Simulation summary

crystal  symmetry  method  result
Ni4IrCu3  #13  r²SCAN  plasma frequency 3.74 eV; root mean square (RMS) electron velocity on the Fermi surface 2.68 ×10⁵ m/s; resistivity–mean free path product (ρλ) 12.7 ×10⁻¹⁶ Ω m²; lowest plasma frequency ωp 3.43 eV; Drude plasma energy (maximum over directions) 4.15 eV; ρ × λ (best axis) 9.90 ×10⁻¹⁶ Ω m²
ScZr5Ir6  #12  r²SCAN  plasma frequency 4.49 eV; root mean square (RMS) electron velocity on the Fermi surface 4.68 ×10⁵ m/s; resistivity–mean free path product (ρλ) 12.5 ×10⁻¹⁶ Ω m²; lowest plasma frequency ωp 3.94 eV; Drude plasma energy (maximum over directions) 5.23 eV; ρ × λ (best axis) 9.26 ×10⁻¹⁶ Ω m²
BaPd6Ga12  R-3m  r²SCAN  plasma frequency 2.66 eV; root mean square (RMS) electron velocity on the Fermi surface 4.28 ×10⁵ m/s; resistivity–mean free path product (ρλ) 32.1 ×10⁻¹⁶ Ω m²; lowest plasma frequency ωp 2.55 eV; Drude plasma energy (maximum over directions) 2.87 eV; ρ × λ (best axis) 27.9 ×10⁻¹⁶ Ω m²
Y6MgCu2  #71  r²SCAN  plasma frequency 1.55 eV; root mean square (RMS) electron velocity on the Fermi surface 1.71 ×10⁵ m/s; resistivity–mean free path product (ρλ) 37.6 ×10⁻¹⁶ Ω m²; lowest plasma frequency ωp 1.29 eV; Drude plasma energy (maximum over directions) 1.78 eV; ρ × λ (best axis) 28.8 ×10⁻¹⁶ Ω m²
MoGeAs  C2/m  r²SCAN  plasma frequency 1.11 eV; root mean square (RMS) electron velocity on the Fermi surface 2.72 ×10⁵ m/s; resistivity–mean free path product (ρλ) 119 ×10⁻¹⁶ Ω m²; lowest plasma frequency ωp 0.86 eV; Drude plasma energy (maximum over directions) 1.36 eV; ρ × λ (best axis) 84.0 ×10⁻¹⁶ Ω m²
La2InF2  #139  r²SCAN  plasma frequency 2.79 eV; root mean square (RMS) electron velocity on the Fermi surface 4.08 ×10⁵ m/s; resistivity–mean free path product (ρλ) 29.4 ×10⁻¹⁶ Ω m²; lowest plasma frequency ωp 1.12 eV; Drude plasma energy (maximum over directions) 3.33 eV; ρ × λ (best axis) 21.9 ×10⁻¹⁶ Ω m²
Y2Rh12P7  #147  r²SCAN  plasma frequency 2.31 eV; root mean square (RMS) electron velocity on the Fermi surface 2.22 ×10⁵ m/s; resistivity–mean free path product (ρλ) 23.6 ×10⁻¹⁶ Ω m²; lowest plasma frequency ωp 1.90 eV; Drude plasma energy (maximum over directions) 2.97 eV; ρ × λ (best axis) 14.6 ×10⁻¹⁶ Ω m²
Y2IrP  #38  r²SCAN  plasma frequency 2.57 eV; root mean square (RMS) electron velocity on the Fermi surface 4.00 ×10⁵ m/s; resistivity–mean free path product (ρλ) 33.3 ×10⁻¹⁶ Ω m²; lowest plasma frequency ωp 1.21 eV; Drude plasma energy (maximum over directions) 3.31 eV; ρ × λ (best axis) 24.6 ×10⁻¹⁶ Ω m²
Ba3Ag2Ge3  #63  r²SCAN  plasma frequency 1.96 eV; root mean square (RMS) electron velocity on the Fermi surface 2.72 ×10⁵ m/s; resistivity–mean free path product (ρλ) 39.5 ×10⁻¹⁶ Ω m²; lowest plasma frequency ωp 1.41 eV; Drude plasma energy (maximum over directions) 2.73 eV; ρ × λ (best axis) 23.2 ×10⁻¹⁶ Ω m²
SrPtZnGa2  #119  r²SCAN  plasma frequency 5.83 eV; root mean square (RMS) electron velocity on the Fermi surface 7.56 ×10⁵ m/s; resistivity–mean free path product (ρλ) 11.3 ×10⁻¹⁶ Ω m²; lowest plasma frequency ωp 5.51 eV; Drude plasma energy (maximum over directions) 5.99 eV; ρ × λ (best axis) 10.4 ×10⁻¹⁶ Ω m²
LaNi2Sb2  C2/m  r²SCAN  plasma frequency 3.92 eV; root mean square (RMS) electron velocity on the Fermi surface 5.18 ×10⁵ m/s; resistivity–mean free path product (ρλ) 17.0 ×10⁻¹⁶ Ω m²; lowest plasma frequency ωp 3.51 eV; Drude plasma energy (maximum over directions) 4.17 eV; ρ × λ (best axis) 15.0 ×10⁻¹⁶ Ω m²
Y5Ge4  #64  r²SCAN  plasma frequency 2.21 eV; root mean square (RMS) electron velocity on the Fermi surface 3.34 ×10⁵ m/s; resistivity–mean free path product (ρλ) 35.8 ×10⁻¹⁶ Ω m²; lowest plasma frequency ωp 0.69 eV; Drude plasma energy (maximum over directions) 2.71 eV; ρ × λ (best axis) 23.9 ×10⁻¹⁶ Ω m²
Ni3RuB2  #12  r²SCAN  plasma frequency 2.83 eV; root mean square (RMS) electron velocity on the Fermi surface 2.07 ×10⁵ m/s; resistivity–mean free path product (ρλ) 13.7 ×10⁻¹⁶ Ω m²; lowest plasma frequency ωp 2.20 eV; Drude plasma energy (maximum over directions) 3.36 eV; ρ × λ (best axis) 10.2 ×10⁻¹⁶ Ω m²
CaPd2P2  P4/nmm  r²SCAN  plasma frequency 4.15 eV; root mean square (RMS) electron velocity on the Fermi surface 5.46 ×10⁵ m/s; resistivity–mean free path product (ρλ) 17.0 ×10⁻¹⁶ Ω m²; lowest plasma frequency ωp 3.14 eV; Drude plasma energy (maximum over directions) 4.57 eV; ρ × λ (best axis) 14.0 ×10⁻¹⁶ Ω m²
ordered Hf0.5Ti0.5Rh  #63  r²SCAN  plasma frequency 4.40 eV; root mean square (RMS) electron velocity on the Fermi surface 3.92 ×10⁵ m/s; resistivity–mean free path product (ρλ) 10.8 ×10⁻¹⁶ Ω m²; lowest plasma frequency ωp 3.96 eV; Drude plasma energy (maximum over directions) 4.97 eV; ρ × λ (best axis) 8.36 ×10⁻¹⁶ Ω m²
MgPd5Pt2  #55  r²SCAN  plasma frequency 4.16 eV; root mean square (RMS) electron velocity on the Fermi surface 2.82 ×10⁵ m/s; resistivity–mean free path product (ρλ) 10.1 ×10⁻¹⁶ Ω m²; lowest plasma frequency ωp 3.75 eV; Drude plasma energy (maximum over directions) 4.70 eV; ρ × λ (best axis) 8.68 ×10⁻¹⁶ Ω m²
Sc2Mg2Ag3Zn  #115  r²SCAN  plasma frequency 4.82 eV; root mean square (RMS) electron velocity on the Fermi surface 5.24 ×10⁵ m/s; resistivity–mean free path product (ρλ) 12.1 ×10⁻¹⁶ Ω m²; lowest plasma frequency ωp 4.76 eV; Drude plasma energy (maximum over directions) 4.85 eV; ρ × λ (best axis) 11.7 ×10⁻¹⁶ Ω m²
BaLaSe2  #194  r2SCAN+rVV10  plasma frequency 3.27 eV; root mean square (RMS) electron velocity on the Fermi surface 5.10 ×10⁵ m/s; resistivity–mean free path product (ρλ) 24.3 ×10⁻¹⁶ Ω m²; lowest plasma frequency ωp 3.18 eV; Drude plasma energy (maximum over directions) 3.43 eV; ρ × λ (best axis) 21.4 ×10⁻¹⁶ Ω m²
BaYMg4  #216  r²SCAN  plasma frequency 3.25 eV; root mean square (RMS) electron velocity on the Fermi surface 4.23 ×10⁵ m/s; resistivity–mean free path product (ρλ) 20.6 ×10⁻¹⁶ Ω m²
LaYRh4  #216  r²SCAN  plasma frequency 3.41 eV; root mean square (RMS) electron velocity on the Fermi surface 4.18 ×10⁵ m/s; resistivity–mean free path product (ρλ) 18.2 ×10⁻¹⁶ Ω m²
Y2Au2Si3  #63  r²SCAN  plasma frequency 2.85 eV; root mean square (RMS) electron velocity on the Fermi surface 4.75 ×10⁵ m/s; resistivity–mean free path product (ρλ) 31.1 ×10⁻¹⁶ Ω m²; lowest plasma frequency ωp 2.00 eV; Drude plasma energy (maximum over directions) 3.36 eV; ρ × λ (best axis) 24.2 ×10⁻¹⁶ Ω m²
La4RhSi3  Pmm2  r²SCAN  plasma frequency 2.30 eV; root mean square (RMS) electron velocity on the Fermi surface 2.69 ×10⁵ m/s; resistivity–mean free path product (ρλ) 27.7 ×10⁻¹⁶ Ω m²; lowest plasma frequency ωp 1.20 eV; Drude plasma energy (maximum over directions) 3.11 eV; ρ × λ (best axis) 17.0 ×10⁻¹⁶ Ω m²
Cu2Ag7  #12  r²SCAN  plasma frequency 8.22 eV; root mean square (RMS) electron velocity on the Fermi surface 12.4 ×10⁵ m/s; resistivity–mean free path product (ρλ) 9.39 ×10⁻¹⁶ Ω m²; lowest plasma frequency ωp 7.99 eV; Drude plasma energy (maximum over directions) 8.44 eV; ρ × λ (best axis) 9.02 ×10⁻¹⁶ Ω m²
Al3Te4  #166  r2SCAN+rVV10  plasma frequency 3.35 eV; root mean square (RMS) electron velocity on the Fermi surface 7.82 ×10⁵ m/s; resistivity–mean free path product (ρλ) 36.2 ×10⁻¹⁶ Ω m²; lowest plasma frequency ωp 1.20 eV; Drude plasma energy (maximum over directions) 4.01 eV; ρ × λ (best axis) 25.8 ×10⁻¹⁶ Ω m²